N vacancy in β-SrCN2 (R-3m) (in the growth that favours it most) was studied in r²SCAN with HSE06 band edges, where its energy of defect formation with the Fermi level at the gap centre equals 0.22 eV.
Nitrogen at the oxygen position in Ca2Ti3O8 (C2/m, no. 12) (4i site at (0.1, 0, 0.41), under the growth conditions most favorable for the defect) was studied in r²SCAN with HSE06 band edges (remark: further charges may be stable), where its energy of defect formation with the Fermi level at the gap centre equals 2.06 eV.
Within r²SCAN with HSE06 band edges, Mg on La's site in LaSeF (P63/mmc) (in the growth that favours it most) (remark: further charges may be stable) is found to have an energy of defect formation with the Fermi level at the gap centre of 1.99 eV.
Cu on Ba's site in BaCu2Se2 (Pnma) (in the growth that favours it most) was studied in r²SCAN with HSE06 band edges, where its energy of defect formation with the Fermi level at the gap centre equals 0.27 eV.
Within r²SCAN+rVV10 with HSE06 band edges, a phosphorus antisite on the arsenic site in CuPt-ordered InAs0.5P0.5 (under the most favorable growth conditions for the defect) is found to have an energy of defect formation with the Fermi level at the gap centre of 0.14 eV.
Nitrogen at the sulfur position in NaS2 (disodium tetrasulfide) (I-42d, no. 122) (16e site at (0.12, 0.65, 0.65), most favorable growth conditions for the defect) was studied in r²SCAN with HSE06 band edges, where its energy of defect formation with the Fermi level at the gap centre equals 2.68 eV.
Within r²SCAN with HSE06 band edges, tin at the arsenic position in Ti2RhIrAs2 (Pm, no. 6) (1b site (0.62, 0.5, 0.38), under growth conditions most favorable to the defect) is found to have an energy of defect formation with the Fermi level at the gap centre of -0.14 eV.
Within r²SCAN with HSE06 band edges, an oxygen monovacancy in scheelite-type scandium orthovanadate (I41/a, no. 88) (under the most favorable growth conditions for the defect) is found to have an energy of defect formation with the Fermi level at the gap centre of 0.47 eV.
Sb on Ge's site in GeS2 (P42/nmc) (in the growth that favours it most) was studied in r²SCAN+rVV10 with HSE06 band edges, where its energy of defect formation with the Fermi level at the gap centre equals 1.36 eV.
Within r²SCAN+rVV10 with HSE06 band edges, a hydrogen monovacancy in C6H7BrO3 (P212121, no. 19) (4a site at x = 0.18, y = 0.22, z = 0.18, in equilibrium with the competing phases the host would decompose into) (remark: further charges may be stable) is found to have an energy of defect formation with the Fermi level at the gap centre of 1.93 eV.
Within r²SCAN with HSE06 band edges, an oxygen interstitial in V2O3(SeO4)2 (C2/c, no. 15) (at the chemical potentials of the host's decomposition phases) (remark: further charges may be stable) is found to have an energy of defect formation with the Fermi level at the gap centre of 1.02 eV.
Co on La's site in tetragonal LaOF (P4/nmm) (in the growth that favours it most) was studied in r²SCAN with HSE06 band edges, where its energy of defect formation with the Fermi level at the gap centre equals 1.14 eV.
An arsenic monovacancy in GaAl2As3 (Cc, no. 9) (lattice site 4a (0.37 0.42 0.12), growth environment most favourable for its incorporation) was studied in r²SCAN with HSE06 band edges (remark: further charges may be stable), where its energy of defect formation with the Fermi level at the gap centre equals 3.20 eV.
Zirconium at the scandium position in BiScTe3 (R3m, no. 160) (under the most favorable growth conditions for the defect) was studied in r²SCAN+rVV10 with HSE06 band edges, where its energy of defect formation with the Fermi level at the gap centre equals 0.52 eV.
Within r²SCAN with HSE06 band edges, C on O's site in Sc2TeO6 (P42/mnm) (site 4f at 0.29 0.29 0, in the growth that favours it most) (remark: further charges may be stable) is found to have an energy of defect formation with the Fermi level at the gap centre of 5.99 eV.
A silver antisite on the copper site in Ag2CuAsO4 (P1, no. 1) (under the most favorable growth conditions for the defect) was studied in r²SCAN with HSE06 band edges, where its energy of defect formation with the Fermi level at the gap centre equals -0.07 eV.
An indium monovacancy in CuMgInTe3 (Cm, no. 8) (under the most favorable growth conditions for the defect) was studied in r²SCAN+rVV10 with HSE06 band edges, where its energy of defect formation with the Fermi level at the gap centre equals 1.50 eV.
Within r²SCAN with HSE06 band edges, Li on Mg's site in MgZnS2 (P-4m2) (in the growth that favours it most) is found to have an energy of defect formation with the Fermi level at the gap centre of 0.07 eV.
Within r²SCAN+rVV10 with HSE06 band edges, Cd vacancy in AgCuCdSnSe4 (I-4) (in the growth that favours it most) (remark: further charges may be stable) is found to have an energy of defect formation with the Fermi level at the gap centre of 1.21 eV.
Cobalt at the vanadium position in αII-oxovanadium(V) phosphate (under the most favorable growth conditions for the defect) was studied in r²SCAN+rVV10 with HSE06 band edges, where its energy of defect formation with the Fermi level at the gap centre equals 2.55 eV.
Sulfur at the phosphorus position in skutterudite iridium triphosphide (under the most favorable growth conditions for the defect) was studied in r²SCAN with HSE06 band edges, where its energy of defect formation with the Fermi level at the gap centre equals 0.95 eV.
Within r²SCAN with HSE06 band edges, a beryllium interstitial in Na2BeB2O5 (C2/c, no. 15) (under the most favorable growth conditions for the defect) is found to have an energy of defect formation with the Fermi level at the gap centre of 1.81 eV.
An oxygen interstitial in tetragonal yttrium(III) phosphate (under the most favorable growth conditions for the defect) was studied in r²SCAN with HSE06 band edges, where its energy of defect formation with the Fermi level at the gap centre equals 3.38 eV.
Li on Sr's site in SrCuAs (P63/mmc) (in the growth that favours it most) was studied in r²SCAN with HSE06 band edges, where its energy of defect formation with the Fermi level at the gap centre equals 0.03 eV.
A selenium monovacancy in ordered Bi2Se0.5S2.5 (C2/m, no. 12) (under the most favorable growth conditions for the defect) was studied in r²SCAN+rVV10 with HSE06 band edges (remark: further charges may be stable), where its energy of defect formation with the Fermi level at the gap centre equals 0.65 eV.
Within r²SCAN+rVV10 with HSE06 band edges, nitrogen at the oxygen position in Li2C6H4O8S2·2H2O (P-1, no. 2) (Wyckoff 2i, x = 0.11, y = 0.86, z = 0.65, at equilibrium with the decomposition phases) (remark: further charges may be stable) is found to have an energy of defect formation with the Fermi level at the gap centre of 1.64 eV.
An oxygen monovacancy in grossular (Ca3Al2Si3O12) (under the most favorable growth conditions for the defect) was studied in r²SCAN with HSE06 band edges, where its energy of defect formation with the Fermi level at the gap centre equals 1.64 eV.
Within r²SCAN with HSE06 band edges, zinc at the copper position in Sr3Mg2Cu2As4 (P-3m1, no. 164) (under the most favorable growth conditions for the defect) is found to have an energy of defect formation with the Fermi level at the gap centre of 0.57 eV.
Promethium at the bismuth position in smirnite (Bi2O2(TeO3)) (8d site (0.11, 0.09, 0.47), growth conditions most favorable to the defect) was studied in r²SCAN+rVV10 with HSE06 band edges, where its energy of defect formation with the Fermi level at the gap centre equals -0.04 eV.
An interstitial hydrogen atom in ZrF4 (zirconium(IV) fluoride) (P21/c, no. 14) (under the most favorable growth conditions for the defect) was studied in r²SCAN with HSE06 band edges, where its energy of defect formation with the Fermi level at the gap centre equals 0.01 eV.
Within r²SCAN with HSE06 band edges, selenium at the arsenic position in PtSi3As2 (P1, no. 1) (lattice site 1a (0.44 0.69 0.31), growth environment most favourable for its incorporation) (remark: further charges may be stable) is found to have an energy of defect formation with the Fermi level at the gap centre of 0.59 eV.
Within r²SCAN+rVV10 with HSE06 band edges, Zn vacancy in CdZnTe2 (I-42d) (in the growth that favours it most) is found to have an energy of defect formation with the Fermi level at the gap centre of 0.68 eV.